First-principles data

r2SCAN gives MnRuAs (space group P-62m) a spin polarisation at Fermi level of -50 %.
r2SCAN gives the Ca-Zn-In compound Ca₄ZnIn₂ (space group R3̄m) a spin polarisation at Fermi level of -35 %.
r2SCAN gives the Sr-Ca compound Sr₃Ca₄ (space group Immm) a spin polarisation at Fermi level of -9 %.
r2SCAN predicts that the Pd-Ag compound Pd₃Ag (space group Pm3̄m) has a spin polarisation at Fermi level of -15 %.